First-principles data

crystal  space group  functional  result
monoclinic SrCuInTe$_3$  P2$_1$/m  r2SCAN+rVV10  electron density of states mass 0.47 m_e; effective density of conduction states at 300 K 8.1e+18 per cm³; distance to the next conduction band 0.61 eV; hole mass 0.61 m_e; hole density of states mass 2.7 m_e; effective density of valence states at 300 K 1.1e+20 per cm³
Na3Ni2OsO6  C2/m  r2SCAN+U  electron density of states mass 2.5 m_e; effective density of conduction states at 300 K 1e+20 per cm³; distance to the next conduction band of its spin 0.53 eV; hole mass 6.4 m_e; hole density of states mass 11 m_e; effective density of valence states at 300 K 9.2e+20 per cm³
tetragonal Sr$_3$Ti$_2$O$_5$F$_4$  I4/mmm  r²SCAN  electron density of states mass 1.4 m_e; effective density of conduction states at 300 K 4.1e+19 per cm³; distance to the next conduction band 0.04 eV; hole mass 1.5 m_e; hole density of states mass 2.6 m_e; effective density of valence states at 300 K 1.1e+20 per cm³
rhombohedral Na$_6$Ca$_3$P$_4$S$_{16}$  R3m  r²SCAN  electron density of states mass 2.4 m_e; effective density of conduction states at 300 K 9.3e+19 per cm³; distance to the next conduction band 0.37 eV; hole mass 1.7 m_e; hole density of states mass 4.7 m_e; effective density of valence states at 300 K 2.6e+20 per cm³
C7H11ClCuN2O  P-1  r2SCAN+rVV10  electron density of states mass 17 m_e; effective density of conduction states at 300 K 1.8e+21 per cm³; distance to the next conduction band of its spin 2.29 eV; hole density of states mass 19 m_e; effective density of valence states at 300 K 2e+21 per cm³; distance to the next valence band of its spin 0.18 eV
(NH4)3KCu2Cl8·4H2O  P-4  r2SCAN+rVV10  electron density of states mass 15 m_e; effective density of conduction states at 300 K 1.5e+21 per cm³; distance to the next conduction band of its spin 0.00 eV; distance to the conduction bottom of the other spin 3.33 eV; hole mass 2.6 m_e; hole density of states mass 1.5 m_e
triclinic HgAlCl$_4$  P$\bar{1}$  r2SCAN+rVV10  electron density of states mass 2.0 m_e; effective density of conduction states at 300 K 7.2e+19 per cm³; distance to the next conduction band 2.26 eV; hole mass 4.8 m_e; hole density of states mass 9.4 m_e; effective density of valence states at 300 K 7.2e+20 per cm³
fresnoite-type (NH$_4$)$_2$V$_3$O$_8$  -  r2SCAN+U+rVV10  electron density of states mass 8.0 m_e; effective density of conduction states at 300 K 5.6e+20 per cm³; distance to the next conduction band of its spin 0.00 eV; distance to the conduction bottom of the other spin 0.04 eV; hole mass 8.7 m_e; hole density of states mass 7.1 m_e
rhombohedral Tl$_3$Pu$_3$HfS$_8$  R$\bar{3}$m  r2SCAN+rVV10  electron density of states mass 14 m_e; effective density of conduction states at 300 K 1.4e+21 per cm³; distance to the next conduction band of its spin 0.01 eV; hole mass 4.3 m_e; hole density of states mass 3.9 m_e; effective density of valence states at 300 K 1.9e+20 per cm³
monoclinic stannous orthophosphate  C2/c  r²SCAN  electron density of states mass 0.76 m_e; effective density of conduction states at 300 K 1.7e+19 per cm³; distance to the next conduction band 0.88 eV; hole mass 1.6 m_e; hole density of states mass 3.6 m_e; effective density of valence states at 300 K 1.7e+20 per cm³
triclinic C$_{10}$H$_{10}$N$_8$Ni  P$\bar{1}$  r2SCAN+rVV10  electron density of states mass 9.9 m_e; effective density of conduction states at 300 K 7.8e+20 per cm³; distance to the next conduction band of its spin 0.14 eV; hole mass 35 m_e; hole density of states mass 12 m_e; effective density of valence states at 300 K 1.1e+21 per cm³
rhombohedral Ag$_2$MnPdCl$_6$  R3  r2SCAN+U  electron density of states mass 3.5 m_e; effective density of conduction states at 300 K 1.7e+20 per cm³; distance to the next conduction band of its spin 0.27 eV; distance to the conduction bottom of the other spin 2.34 eV; hole mass 3.3 m_e; hole density of states mass 4.1 m_e